Calculated properties

## monoclinic LiCd2GaSe3S [Cc]
HSE results
unit cell volume: 809.3 Å³
number of formula units Z: 4
volume per atom: 25.29 Å³

## tetragonal NiGeI [P4/nmm]
r²SCAN+rVV10 results
conventional cell volume (6 atoms): 129.2 Å³
volume per atom: 21.54 Å³

## monoclinic Sc6As3TeSe2 [C2/m]
GGA-PBEsol results
cell volume V (24 atoms): 493.7 Å³
volume per atom: 20.57 Å³

## orthorhombic MgCrPBr [Pmm2]
GGA-PBEsol results
conventional cell volume (Z = 1): 97.19 Å³

## orthorhombic MnTaN2 [Cmcm]
r²SCAN+rVV10 results
volume of the unit cell: 164.3 Å³
number of atoms in the cell: 16
volume per atom: 10.27 Å³

## tetragonal KLiSe [P4/nmm]
r²SCAN+rVV10 results
unit cell volume (Z = 2): 143.5 Å³

## antifluorite K2O
r²SCAN+rVV10 results
cell volume: 252.7 Å³
number of formula units Z: 4

## beta-Lu2Si2O7
HSE results
unit-cell volume (22 atoms): 277.6 Å³
volume per atom: 12.62 Å³

## orthorhombic ordered SrRu2SiAs0.5P0.5 [Amm2]
GGA-PBEsol results
remark: doubtful: it relaxed to a cell whose proportions differ from the given one's by over 8%
conventional cell volume: 354.5 Å³
number of atoms in the cell: 20

## tetragonal Ba2MoWO8 [I-4]
LDA results
volume of the conventional unit cell: 378.4 Å³
number of formula units Z: 2

## cubic Laves phase HoPt2
OFR2 results
volume of the unit cell: 435.1 Å³
number of formula units Z: 8

## trigonal ordered Sc0.5In0.5N [P3m1]
GGA-PBEsol results
unit-cell volume: 59.13 Å³
number of atoms in the cell: 4

## rhombohedral NiAgAl2 [R-3m]
EAM (force field) results
remark: doubtful: it relaxed to a cell whose proportions differ from the given one's by over 8%
unit cell volume (hexagonal axes): 185.9 Å³
number of atoms in the cell: 12

## orthorhombic Cd3PSb [Cmme]
RPBE results
remark: doubtful: it relaxed to a cell whose proportions differ from the given one's by over 8%
unit cell volume (20 atoms): 555.4 Å³

## tetragonal HgTe [P42/mnm]
LDA results
volume of the conventional unit cell: 284.3 Å³
number of atoms in the cell: 8

## Na2CdBr3Cl [Amm2]
r²SCAN results
cell volume V (Z = 2): 397.3 Å³
volume per atom: 28.38 Å³

## tetragonal CsNaPdH2 [I4mm]
r²SCAN results
unit-cell volume: 225.0 Å³
number of formula units Z: 2
volume per atom: 22.50 Å³

## orthorhombic La2NiSb [Pnma]
r²SCAN+rVV10 results
volume of the conventional unit cell: 441.1 Å³
number of atoms in the cell: 16

## monoclinic CsFeF3 [C2/m]
r²SCAN+rVV10 results
cell volume V (40 atoms): 644.8 Å³

## orthorhombic CaY2Te4 [Cmcm]
r²SCAN+rVV10 results
unit cell volume (Z = 4): 925.1 Å³
volume per atom: 33.04 Å³

## tetragonal TaNiAl2 [I4/mmm]
PET-OMat-S (machine-learned potential) results
unit-cell volume: 118.8 Å³
number of atoms in the cell: 8

## orthorhombic BaZrTi2O7 [Imma]
GGA-PBEsol results
cell volume V (Z = 4): 535.4 Å³

## hexagonal PdGe [P63/mmc]
GGA-PBEsol results
volume of the unit cell: 79.00 Å³
number of formula units Z: 2

## monoclinic HfSSe [C2/m]
PET-MAD-S 1.6+D3(BJ) (machine-learned potential) results
volume of the unit cell (Z = 4): 288.9 Å³
volume per atom: 24.07 Å³

## rhombohedral AuIn2 [R-3m]
r²SCAN results
unit-cell volume (hexagonal axes, Z = 18): 1348 Å³

## monoclinic ZrNbO4 [C2/m]
HSE results
unit cell volume: 282.0 Å³
number of atoms in the cell: 24
volume per atom: 11.75 Å³

## B2 CoFe
MEAM (force field) results
unit-cell volume: 23.36 Å³
number of atoms in the cell: 2

## Sr4PbO5 [I4]
GGA-PBEsol results
unit cell volume (20 atoms): 340.5 Å³

## trigonal InAl3N3As [P3m1]
r²SCAN results
unit cell volume (8 atoms): 114.2 Å³
volume per atom: 14.28 Å³

## tetragonal Cd2SnZnO4 [P4mm]
r²SCAN+D3(BJ) results
cell volume: 112.9 Å³
number of atoms in the cell: 8
volume per atom: 14.12 Å³

## tetragonal PtPdCd4 [P4/mmm]
PET-OMat-S (machine-learned potential) results
unit-cell volume (Z = 1): 134.7 Å³

## rutile HfO2 [P42/mnm]
r²SCAN results
unit-cell volume (Z = 2): 74.36 Å³